DFT results

DyPt3B (space group P4mm)
functional: r2SCAN + spin-orbit coupling
remark: The undoped crystal's own electrons and holes change the coefficient by 10 μV/K or more up to 10²¹ per cm³ at 300 K, up to 10²¹ at 600 K and up to 10²¹ at 900 K, and the second set's often at heavier doping and lower temperature too. Those values, of which some even have their sign reversed, hang on the overlap, and on giving electrons and holes the same relaxation time. r2SCAN can close a real gap. In the DFT code and without spin-orbit coupling, HSE06 gives these bands no gap
undoped carriers of each sign (300 K): 2.5e+21 per cm³
undoped carriers of each sign (600 K): 2.5e+21 per cm³
undoped carriers of each sign (900 K): 2.6e+21 per cm³

Ag2SnTe3 (space group Cmc21, No. 36)
functional: r2SCAN + spin-orbit coupling
remark: The undoped crystal's own electrons and holes change the coefficient by 10 μV/K or more up to 10¹⁸ per cm³ at 300 K, up to 10¹⁹ at 600 K and up to 10²⁰ at 900 K, and the second set's often at heavier doping and lower temperature too. Those values, of which some even have their sign reversed, hang on the gap, and on giving electrons and holes the same relaxation time. r2SCAN usually makes a gap too narrow. HSE06 gives these bands a gap of 0.38 eV
undoped carriers of each sign (300 K): 3.1e+17 per cm³
undoped carriers of each sign (600 K): 4.2e+18 per cm³
undoped carriers of each sign (900 K): 2.2e+19 per cm³

Cu3TaTe3Se (space group R3m, No. 160)
functional: HSE06 + spin-orbit coupling
undoped carriers of each sign (900 K): 5.8e+15 per cm³

antiperovskite Sr3PbO (space group Pm-3m)
functional: r2SCAN + spin-orbit coupling
remark: The undoped crystal's own electrons and holes change the coefficient by 10 μV/K or more up to 10¹⁹ per cm³ at 300 K, up to 10¹⁹ at 600 K and up to 10²⁰ at 900 K, and the second set's often at heavier doping and lower temperature too. Those values hang on the gap, and on giving electrons and holes the same relaxation time. r2SCAN usually makes a gap too narrow. HSE06 gives these bands a gap of 0.02 eV
undoped carriers of each sign (300 K): 1.9e+18 per cm³
undoped carriers of each sign (600 K): 1.1e+19 per cm³
undoped carriers of each sign (900 K): 2.7e+19 per cm³

CdAl4As4Se (space group R3m, No. 160)
functional: r2SCAN + spin-orbit coupling
undoped carriers of each sign (900 K): 8.8e+14 per cm³

TbBi (space group Fm-3m, No. 225)
functional: r2SCAN + spin-orbit coupling
remark: The undoped crystal's own electrons and holes change the coefficient by 10 μV/K or more up to 10²¹ per cm³ at 300 K, up to 10²¹ at 600 K and up to 10²¹ at 900 K, and the second set's often at heavier doping and lower temperature too. Those values, of which some even have their sign reversed, hang on the overlap, and on giving electrons and holes the same relaxation time. r2SCAN can close a real gap. In the DFT code and without spin-orbit coupling, HSE06 gives these bands no gap
undoped carriers of each sign (300 K): 6.1e+20 per cm³
undoped carriers of each sign (600 K): 6.3e+20 per cm³
undoped carriers of each sign (900 K): 6.6e+20 per cm³

LiGaSi (space group F-43m)
functional: HSE06 + spin-orbit coupling
undoped carriers of each sign (300 K): 4.7e+14 per cm³
undoped carriers of each sign (600 K): 2.9e+17 per cm³
undoped carriers of each sign (900 K): 3.3e+18 per cm³

As2Se3 (space group P-3m1, No. 164)
functional: r2SCAN + spin-orbit coupling
remark: The undoped crystal's own electrons and holes change the coefficient by 10 μV/K or more up to 10¹⁸ per cm³ at 600 K and up to 10¹⁹ at 900 K, and the second set's often at heavier doping and lower temperature too. Those values, of which some even have their sign reversed, hang on the gap, and on giving electrons and holes the same relaxation time. r2SCAN usually makes a gap too narrow. HSE06 gives these bands a gap of 0.83 eV
undoped carriers of each sign (600 K): 2e+17 per cm³
undoped carriers of each sign (900 K): 3.4e+18 per cm³

Bi3O2Se3 (space group I4/mmm, No. 139)
functional: HSE06 + spin-orbit coupling
undoped carriers of each sign (300 K): 2e+16 per cm³
undoped carriers of each sign (600 K): 2e+18 per cm³
undoped carriers of each sign (900 K): 1.2e+19 per cm³

Co2Si-type Sr2Ge
functional: r2SCAN + spin-orbit coupling
remark: The undoped crystal's own electrons and holes change the coefficient by 10 μV/K or more up to 10¹⁸ per cm³ at 600 K and up to 10¹⁹ at 900 K, and the second set's often at heavier doping and lower temperature too. Those values, of which some even have their sign reversed, hang on the gap, and on giving electrons and holes the same relaxation time. r2SCAN usually makes a gap too narrow
undoped carriers of each sign (600 K): 8.7e+16 per cm³
undoped carriers of each sign (900 K): 1.8e+18 per cm³